At the r²SCAN level, manganese beryllium germanide (MnBeGe) in P4/nmm, tetragonal shows a magnetic moment per formula unit of 0.00 μB.

At the r2SCAN+rVV10 level, zircon (ZrSiO₄) shows a net moment per formula unit of 0.00 μB.

At the r2SCAN+rVV10 level, NaBiO2 in Fdd2 shows a net magnetic moment of 0.00 μB/formula unit.

At the GGA-PBE level, lautite (CuAsS) shows a total magnetic moment of 0.00 μB per formula unit.

According to PBE+D3, γ-AlTi in P4/mmm, tetragonal has a net magnetic moment per formula unit of 0.00 μB.

According to PBE+U, VFeSiO₅ in C2/c, monoclinic has a net magnetic moment of 3.00 μB/formula unit.

According to LDA, D019 MoCo3 in P63/mmc has a net magnetic moment of 0.41 μB per formula unit.

At the GGA-PBEsol level, HfRhCoGa in F-43m shows a net magnetic moment of 0.10 μB per formula unit.

According to PW91, lanthanum iron lutetium oxide (LaFeLu₂O₆) in Amm2, orthorhombic (remark: another spin order may be lower) has a magnetic moment per formula unit of 5.0 μB.

According to r2SCAN+U, bismuth cobalt iron oxide (Bi₅CoFe₄O₁₅) in P1, triclinic has a net moment of 0.00 μB per formula unit.

At the r²SCAN level, tin silicide (SnSi₅) in P2/m, monoclinic shows a net magnetic moment of 0.00 μB per formula unit.

At the r2SCAN+U level, kotoite-type Mn₃B₂O₆ (remark: the magnetic order is undecided) shows a net magnetic moment of 0.00 μB per formula unit.

At the r2SCANh level, magnesium vanadium oxide (Mg₄VO₅) in I4/m, tetragonal shows a magnetic moment of 0.00 μB/formula unit.

At the r2SCAN+U level, Sr2CoFeO6 in P4/mmm shows a net magnetic moment per formula unit of 0.00 μB.

According to r2SCAN+rVV10, K2NiF4-type ZrBa₂S₄ has a total magnetic moment of 0.00 μB/formula unit.

According to GGA-PBE, manganese platinum fluoride (MnPtF₈) in Imm2, orthorhombic has a total magnetic moment per formula unit of 0.00 μB.

According to r2SCAN+rVV10, InTe₂Se in P2₁/m, monoclinic has a magnetic moment of 0.00 μB/formula unit.

According to MS2, 1T-CrTe2 in P-3m1 has a total magnetic moment of 2.54 μB per formula unit.

According to r²SCAN, the V-Au compound VAu in C2/m, monoclinic has a magnetic moment per formula unit of 0.00 μB.

At the r²SCAN level, Zr₂GeN₄ in P2₁2₁2₁, orthorhombic shows a total spin moment per formula unit of 0.00 μB.

At the r²SCAN level, the Ta-Ir-Pt-Au compound TaIrPtAu in I4̄m2, tetragonal shows a magnetic moment of 0.00 μB/formula unit.

At the LDA level, molybdenum aluminum sulfide (Mo₄AlS₈) in I4̄m2, tetragonal shows a magnetic moment of 0.00 μB/formula unit.

At the r2SCAN+U level, indium chromium oxide (InCrO₃) in R3c, rhombohedral shows a net magnetic moment of 3.0 μB per formula unit.

At the TASK level, tetragonal RuSrO₃ in I4/mcm, tetragonal shows a net moment of 2.07 μB per formula unit.